DFT results

DFT (r2SCAN) run on ScHf2Sn2 [#127], Mössbauer hyperfine parameters of 119Sn finished: Sn Mössbauer isomer shift with respect to CaSnO3 or SnO2 = 1.69 mm/s, Sn Mössbauer ΔE_Q = -0.69 mm/s, EFG tensor eigenvalue V_zz for Sn = 8.29 ×10²¹ V/m², Sn-site field-gradient asymmetry parameter = 0.15
DFT (r2SCAN) run on BaGa2Sn3 [P6/mmm], 119Sn Mössbauer spectrum finished: Sn Mössbauer isomer shift with respect to CaSnO3 or SnO2 = 2.58 mm/s, Sn Mössbauer ΔE_Q = -0.61 mm/s, EFG tensor eigenvalue V_zz for Sn = 7.14 ×10²¹ V/m², Sn-site field-gradient asymmetry parameter = 0.46
r2SCAN+rVV10 run on ZrSnCl6 [P-31c], 119Sn Mössbauer spectrum finished: Sn Mössbauer isomer shift with respect to CaSnO3 or SnO2 = 4.27 mm/s, Sn Mössbauer ΔE_Q = -0.20 mm/s, EFG tensor eigenvalue V_zz for Sn = 2.40 ×10²¹ V/m², Sn-site field-gradient asymmetry parameter = 0.00
r2SCAN+rVV10 run on LaSnTe3 [C2/m], 119Sn Mössbauer spectrum finished: Sn Mössbauer isomer shift with respect to CaSnO3 or SnO2 = 3.38 mm/s, Sn Mössbauer ΔE_Q = 1.18 mm/s, EFG tensor eigenvalue V_zz for Sn = -14.2 ×10²¹ V/m², Sn-site field-gradient asymmetry parameter = 0.07
r2SCAN+rVV10 run on NaTl2SnBr5 [#36], Mössbauer hyperfine parameters of 119Sn finished: Sn Mössbauer isomer shift with respect to CaSnO3 or SnO2 = 4.15 mm/s, Sn Mössbauer ΔE_Q = 0.50 mm/s, EFG tensor eigenvalue V_zz for Sn = 5.29 ×10²¹ V/m², Sn-site field-gradient asymmetry parameter = 0.98
DFT (r2SCAN) run on TbPtSn [#189], Mössbauer hyperfine parameters of 119Sn finished: Sn Mössbauer isomer shift with respect to CaSnO3 or SnO2 = 1.63 mm/s, Sn Mössbauer ΔE_Q = -0.65 mm/s, EFG tensor eigenvalue V_zz for Sn = 7.55 ×10²¹ V/m², Sn-site field-gradient asymmetry parameter = 0.53
DFT (r2SCAN) run on Hf3Zr3MnSn2 [P-62m], 119Sn Mössbauer spectrum finished: Sn Mössbauer isomer shift with respect to CaSnO3 or SnO2 = 1.68 mm/s, Sn Mössbauer ΔE_Q = -1.15 mm/s, EFG tensor eigenvalue V_zz for Sn = 13.8 ×10²¹ V/m², Sn-site field-gradient asymmetry parameter = 0.02
DFT (r2SCAN) run on ErPt2Sn [#194], Mössbauer hyperfine parameters of 119Sn finished: Sn Mössbauer isomer shift with respect to CaSnO3 or SnO2 = 1.48 mm/s, Sn Mössbauer ΔE_Q = -1.46 mm/s, EFG tensor eigenvalue V_zz for Sn = 17.6 ×10²¹ V/m², Sn-site field-gradient asymmetry parameter = 0.00
r2SCAN+rVV10 run on RbTlSn2Br6 [C2/c], 119Sn Mössbauer spectrum finished: Sn Mössbauer isomer shift with respect to CaSnO3 or SnO2 = 3.51 mm/s, Sn Mössbauer ΔE_Q = 1.14 mm/s, EFG tensor eigenvalue V_zz for Sn = -13.8 ×10²¹ V/m², Sn-site field-gradient asymmetry parameter = 0.15
DFT (r2SCAN) run on Ba2Sr3In5Sn [P-6m2], 119Sn Mössbauer spectrum finished: Sn Mössbauer isomer shift with respect to CaSnO3 or SnO2 = 1.96 mm/s, Sn Mössbauer ΔE_Q = -0.13 mm/s, EFG tensor eigenvalue V_zz for Sn = 1.59 ×10²¹ V/m², Sn-site field-gradient asymmetry parameter = 0.00
DFT (r2SCAN) run on SrPd3Sn2 [#191], Mössbauer hyperfine parameters of 119Sn finished: Sn Mössbauer isomer shift with respect to CaSnO3 or SnO2 = 1.71 mm/s, Sn Mössbauer ΔE_Q = 1.27 mm/s, EFG tensor eigenvalue V_zz for Sn = -15.3 ×10²¹ V/m², Sn-site field-gradient asymmetry parameter = 0.00
DFT (r2SCAN) run on Zr5SnGe2 [#140], Mössbauer hyperfine parameters of 119Sn finished: Sn Mössbauer isomer shift with respect to CaSnO3 or SnO2 = 1.61 mm/s, Sn Mössbauer ΔE_Q = -0.24 mm/s, EFG tensor eigenvalue V_zz for Sn = 2.91 ×10²¹ V/m², Sn-site field-gradient asymmetry parameter = 0.00